Simulation summary

Formula	Symmetry	Functional	Unit-cell volume [Å³]	Number of formula units Z
NiHg2	I4/mmm	DFT-r2SCAN	106.6	2